DFT results

According to hybrid DFT (HSE06), the lanthanum-gallium pair (La_Zr–Ga_Zr) in m-zirconium(IV) oxide (remark: the host may rearrange around Ga_Zr–La_Zr(0)) has an association energy (neutral defects, energy released on pairing) of 1.98 eV.

At the hybrid DFT (HSE06) level, the platinum-boron pair (Pt_Si–B_Si) in c-elemental silicon shows an association energy (Fermi level at the valence band maximum, energy released on pairing) of 0.65 eV, an association energy (Fermi level in the middle of the gap, energy released on pairing) of 0.24 eV, an association energy (Fermi level at the conduction band minimum, energy released on pairing) of -0.21 eV and an association energy (neutral defects, energy released on pairing) of 0.81 eV.

According to hybrid DFT (HSE06), Al on Ga's site next to a vacancy of In in InGaZnO4 [P2/m] (an ordered alloy) (remark: the host may rearrange around Al_Ga–v_In(0); Al_Ga–v_In can rearrange into a lower defect; the host may rearrange around v_In(0)) has an association energy (Fermi level at the valence band maximum, energy released on pairing) of 0.05 eV and an association energy (neutral defects, energy released on pairing) of 0.05 eV.

At the hybrid DFT (HSE06) level, a vacancy of Zn next to interstitial H in ZnTe [F-43m] shows an association energy (v_Zn^- + H_i^+ → (v_Zn-H_i)^0, energy released on pairing) of 1.19 eV and an association energy (v_Zn^2- + H_i^+ → (v_Zn-H_i)^-, energy released on pairing) of 1.48 eV.

At the PBE0 level, the carbon-carbon pair (C_B–C_B) in h-boron nitride [P6_3/mmc, hexagonal] shows an association energy (C_B^+ + C_B^+ → (C_B-C_B)^2+, energy released on pairing) of -1.48 eV, an association energy (C_B^0 + C_B^+ → (C_B-C_B)^+, energy released on pairing) of 0.08 eV, an association energy (C_B^0 + C_B^0 → (C_B-C_B)^0, energy released on pairing) of -0.11 eV and an association energy (C_B^- + C_B^0 → (C_B-C_B)^-, energy released on pairing) of 0.04 eV.

According to hybrid DFT (HSE06), the magnesium-carbon pair (Mg_Si–C_O) in α-quartz silicon(IV) oxide (remark: C_O–Mg_Si(-3) may not be converged) has an association energy (C_O^- + Mg_Si^2- → (C_O-Mg_Si)^3-, energy released on pairing) of -1.92 eV.

According to PBE0, Ca on Hf's site next to Lu on Hf's site in monoclinic HfO2 [P21/c] has an association energy (Ca_Hf^2- + Lu_Hf^- → (Ca_Hf-Lu_Hf)^3-, energy released on pairing) of -0.38 eV.

At the hybrid DFT (HSE06) level, the nitrogen-hafnium pair (N_O–Hf_Al) in theta-aluminum(III) oxide (remark: the host may rearrange around Hf_Al–N_O(+3)) shows an association energy (Hf_Al^+ + N_O^2+ → (Hf_Al-N_O)^3+, energy released on pairing) of -1.18 eV.

According to DFT (r2SCAN), B on Ga's site next to S on N's site in wurtzite GaN [P63mc] has an association energy (B_Ga^0 + S_N^+ → (B_Ga-S_N)^+, energy released on pairing) of 0.77 eV.

According to DFT (r2SCAN), Al on Ge's site next to Y on Ge's site in alpha-quartz GeO2 [P3121] (remark: Al_Ge–Y_Ge can rearrange into a lower defect; Y_Ge can rearrange into a lower defect) has an association energy (Al_Ge^0 + Y_Ge^0 → (Al_Ge-Y_Ge)^0, energy released on pairing) of 1.32 eV, an association energy (Al_Ge^- + Y_Ge^0 → (Al_Ge-Y_Ge)^-, energy released on pairing) of 0.37 eV and an association energy (Al_Ge^- + Y_Ge^- → (Al_Ge-Y_Ge)^2-, energy released on pairing) of -0.80 eV.

At the DFT (r2SCAN) level, the nitrogen-nitrogen pair (N_O–N_O) in anatase titanium(IV) oxide (remark: the host may rearrange around N_O(+3); a level of N_O–N_O may be missing) shows an association energy (N_O^- + N_O^3+ → (N_O-N_O)^2+, energy released on pairing) of 3.61 eV.

According to hybrid DFT (HSE06), the fluorine-aluminum pair (F_O–Al_Y) in cubic yttrium sesquioxide [Ia-3, cubic] has an association energy (Al_Y^+ + F_O^+ → (Al_Y-F_O)^2+, energy released on pairing) of 0.30 eV, an association energy (Al_Y^0 + F_O^+ → (Al_Y-F_O)^+, energy released on pairing) of 0.52 eV, an association energy (Al_Y^0 + F_O^0 → (Al_Y-F_O)^0, energy released on pairing) of 0.61 eV and an association energy (Al_Y^0 + F_O^- → (Al_Y-F_O)^-, energy released on pairing) of 0.67 eV.

According to DFT (r2SCAN), the nitrogen-fluorine pair (N_O–F_O) in rhombohedral perovskite lanthanum aluminium oxide (remark: the host may rearrange around F_O–N_O(+2)) has an association energy (F_O^+ + N_O^+ → (F_O-N_O)^2+, energy released on pairing) of -0.16 eV.

According to hybrid DFT (HSE06), Al on Sn's site next to In on Sn's site in rutile SnO2 [P42/mnm] has an association energy (Fermi level in the middle of the gap, energy released on pairing) of -0.32 eV, an association energy (Fermi level at the conduction band minimum, energy released on pairing) of -0.33 eV and an association energy (neutral defects, energy released on pairing) of 0.61 eV.

According to PBE0, the lithium-sulfur pair (Li_i–S_O) in β-gallium sesquioxide [C2/m, monoclinic] has an association energy (S_O^2+ + Li_i^+ → (S_O-Li_i)^3+, energy released on pairing) of -0.47 eV and an association energy (S_O^0 + Li_i^+ → (S_O-Li_i)^+, energy released on pairing) of 0.03 eV.

According to hybrid DFT (HSE06), the tin-nitrogen pair (Sn_C–N_C) in cubic diamond (carbon) has an association energy (Fermi level at the valence band maximum, energy released on pairing) of 1.58 eV, an association energy (Fermi level in the middle of the gap, energy released on pairing) of 1.58 eV, an association energy (Fermi level at the conduction band minimum, energy released on pairing) of 2.28 eV and an association energy (neutral defects, energy released on pairing) of 1.52 eV.

At the PBE0 level, the vacancy-germanium pair (v_N–Ge_Si) in β-trisilicon tetranitride shows an association energy (Ge_Si^0 + v_N^3+ → (Ge_Si-v_N)^3+, energy released on pairing) of 0.24 eV, an association energy (Ge_Si^0 + v_N^+ → (Ge_Si-v_N)^+, energy released on pairing) of 1.04 eV, an association energy (Ge_Si^0 + v_N^0 → (Ge_Si-v_N)^0, energy released on pairing) of 1.17 eV, an association energy (Ge_Si^0 + v_N^- → (Ge_Si-v_N)^-, energy released on pairing) of 1.21 eV, an association energy (Ge_Si^0 + v_N^2- → (Ge_Si-v_N)^2-, energy released on pairing) of 1.52 eV and an association energy (Ge_Si^2- + v_N^- → (Ge_Si-v_N)^3-, energy released on pairing) of 1.18 eV.

At the PBE0 level, the nitrogen-sulfur pair (N_i–S_N) in wurtzite aluminium nitride (remark: the host may rearrange around S_N–N_i(-2)) shows an association energy (S_N^+ + N_i^3- → (S_N-N_i)^2-, energy released on pairing) of 1.81 eV.

According to hybrid DFT (HSE06), the yttrium-yttrium pair (Y_Ca–Y_Ca) in cubic calcium difluoride (remark: the host may rearrange around Y_Ca–Y_Ca(-2); the host may rearrange around Y_Ca(-1)) has an association energy (Fermi level at the conduction band minimum, energy released on pairing) of 0.45 eV.

At the DFT (r2SCAN) level, the hydrogen-phosphorus pair (H_i–P_Ge) in zinc blende Si0.5Ge0.5 (alloy with ordered site occupancy) shows an association energy (P_Ge^+ + H_i^- → (P_Ge-H_i)^0, energy released on pairing) of 0.80 eV.

At the hybrid DFT (HSE06) level, the nitrogen-aluminum pair (N_C–Al_Si) in 3C-carborundum [F-43m, cubic] (remark: Al_Si(0) may not be converged) shows an association energy (Fermi level at the valence band maximum, energy released on pairing) of 0.82 eV and an association energy (neutral defects, energy released on pairing) of 3.04 eV.

According to hybrid DFT (HSE06), the hydrogen-vacancy pair (H_i–v_Si) in tetragonal zirconium(IV) silicate [I4_1/amd, tetragonal] (remark: v_Si can rearrange into a lower defect) has an association energy (v_Si^4- + H_i^+ → (v_Si-H_i)^3-, energy released on pairing) of 3.61 eV.

At the PBE0 level, Sr on Hf's site next to Ti on Hf's site in HfZrO4 [Pc] (an ordered alloy) (remark: the host may rearrange around Sr_Hf–Ti_Hf(0)) shows an association energy (Sr_Hf^0 + Ti_Hf^0 → (Sr_Hf-Ti_Hf)^0, energy released on pairing) of 0.72 eV.

At the hybrid DFT (HSE06) level, the zirconium-nitrogen pair (Zr_La–N_O) in hexagonal lanthanum sesquioxide [P-3m1, trigonal] (remark: the host may rearrange around N_O–Zr_La(+6); N_O–Zr_La(+6) may not be converged; the host may rearrange around N_O(+7); N_O(+7) may not be converged) shows an association energy (Fermi level at the host's own trapped hole's level, energy released on pairing) of -0.13 eV.